First-principles data

orthorhombic BaLaNO (010) surface (Pca2₁), 8.6 Å film
functional: GGA-PBEsol
calculated minimum direct energy gap: 0.630 eV

hexagonal Gd₃CdAlS₇ (P6₃)
functional: r2SCAN and HSE06
maximum longitudinal piezoelectric stress coefficient: 1.04 C/m2
piezoelectric coefficient d33 maximized over crystal orientation: 13.6 pC/N
largest shear component of the piezoelectric strain tensor: 12.9 pC/N
magnitude of the hydrostatic piezoelectric coefficient dh: 8.0 pC/N
longitudinal g_max: 83.4 mV m/N
maximum thickness-mode electromechanical coupling coefficient k_t²: 7.1 %

GaAl3O6 (P-1), (001) surface
functional: r2SCAN+rVV10
VBM depth below vacuum: 7.2 eV

trigonal Ba₃Ga₂ZrO₈ (P3̄m1)
functional: r2SCAN meta-GGA
hole effective mass in the ab plane: 4.1 mₑ
hole eff. mass (c direction): 12 mₑ

hexagonal Al₅C₃N (P6₃/mmc), interstitial C
functional: HSE06 hybrid DFT
(0/+) donor level above the valence band: 0.85 eV
(0/+) donor level below the conduction band: 1.46 eV
(−/0) acceptor level above the valence band: 1.48 eV
(−/0) acceptor level below the conduction band: 0.84 eV
(2−/−) double acceptor level above the valence band: 1.60 eV
(2−/−) double acceptor level below the conduction band: 0.72 eV

hexagonal Mg₃RuIr₂Sn₃ (P6̄2m), 119Sn Mössbauer spectroscopy
functional: r2SCAN meta-GGA
δ(Sn) relative to CaSnO₃ or SnO₂: 1.67 mm/s
nuclear quadrupole splitting of Sn: -1.17 mm/s
electric field gradient Vzz at Sn: 12.5 ×10²¹ V/m²
asymmetry parameter of the electric field gradient at Sn: 0.91

monoclinic Y₆Sb₂PTe₃ (C2/m)
functional: r2SCAN+rVV10
D(EF) with spin-orbit interaction: 0.32 per eV per atom

P42/mnm TaO2(110) on R-3m Bi2Se3(0001)
functional: r2SCAN+rVV10
d_min (film–substrate): 2.56 Å
interface dipole: -1.11 eV

rhombohedral B₆C (R3̄m)
functional: r2SCAN meta-GGA
net magnetic moment μ: 0.0 μB per atom

scheelite-type sodium perrhenate
functional: r2SCAN meta-GGA
position of the strongest infrared absorption band: 912 cm^-1
IIR of the strongest band: 945 km/mol
total intensity of the IR-active modes: 2091 km/mol
ωLO,max: 968 cm^-1

tetragonal MgZr₂Ni₂ (P4/mbm)
functional: r2SCAN meta-GGA
bare Drude plasma energy: 3.24 eV
lowest unscreened intraband plasma energy over electric-field directions: 2.86 eV
lowest bulk plasmon energy: 14.97 eV
LSPR quality factor −ε′/ε″ (λ = 633 nm): 0.04
solar absorptance αs (opaque): 41 %
T_vis of a 10 nm film: 24 %

hexagonal RbSr(CO₃)F (P6̄m2)
functional: r2SCAN meta-GGA
elastic tensor component C11: 91.7 GPa
elastic tensor component C12: 34.2 GPa
elastic tensor component C13: 23.4 GPa
elastic tensor component C33: 100 GPa
elastic tensor component C44: 16.7 GPa

wolframite-type scandium tantalate, -1.2% uniaxial strain along [010]
functional: r2SCAN meta-GGA
calculated minimum direct energy gap: 4.588 eV

orthorhombic CsNiIrF₆ (Imma)
functional: r2SCAN+U
per-atom electron population of the occupied Cs(5p) states: 6.0
occupied Cs 5p band centre relative to the VBM: -7.44 eV
per-atom electron population of the occupied Ni(3d) states: 8.1
occupied Ni 3d band centre relative to the VBM: -3.12 eV
per-atom electron population of the occupied Ir(5d) states: 6.9
occupied Ir 5d band centre relative to the VBM: -1.91 eV

orthorhombic MoNi₃ (Pmmn)
functional: r2SCAN meta-GGA
temperature coefficient of resistance (TCR) at 300 K: 0.38 % per K
ρ(77 K): 2.4 micro-ohm cm
ρ_wire (8 nm, 300 K, best of three axes): 13 micro-ohm cm
current-weighted carrier mean free path ℓ (300 K): 5.5 nm
Drude momentum relaxation time at 300 K: 15 fs
electronic thermal conductivity from the Wiedemann–Franz law at 300 K: 34 W/mK

monoclinic BaSrCrO₄ (010) surface (P2₁/m), 11.5 Å film
functional: HISS
surface electron affinity χ: 1.6 eV

cubic ScHfIrPt (F4̄3m)
functional: r2SCAN meta-GGA
nearest-neighbour bond length d(Hf–Ir): 2.83 Å
nearest-neighbour bond length d(Hf–Pt): 2.83 Å
nearest-neighbour bond length d(Sc–Ir): 2.83 Å

α-Ta (110) grown on trigonal HfSe₂ (0001)
functional: r2SCAN+rVV10
d_min (film–substrate): 2.62 Å
interface dipole: -0.03 eV

monoclinic Zn₂Hg₂Se₃S (Pm)
functional: HSE06 hybrid DFT
E_f: -0.6 eV/atom

WP₂/CdZnTe₂ (001)
functional: r2SCAN with HSE06 band edges
remark: this method failed its lab check
electron barrier height: 0.60 eV
hole barrier height: 0.88 eV

orthorhombic SrThBr₆ (Pmma), Ta dopant on a Th site
functional: r2SCAN+rVV10 with HSE06 band edges
(0/+) donor level above the valence band: 1.52 eV
(0/+) donor level below the conduction band: 2.29 eV
(−/0) acceptor level above the valence band: 2.55 eV
(−/0) acceptor level below the conduction band: 1.26 eV

monoclinic Ga₂AlB₂As₅ (Cm)
functional: HSE06 hybrid DFT
calculated VBM–CBM gap: 1.1 eV

CuHg2Te3 (Imm2)
functional: Meep, on r2SCAN+rVV10
ER of the wire-grid polarizer (WGP) at 365 nm: 17.4 dB
wire-grid polarizer transmittance at 365 nm: 69 %

MoRu4Co (P-6m2), (11-20) surface, 8.1 Å film
functional: r2SCAN meta-GGA
net magnetic moment μ: 0.5 μB per atom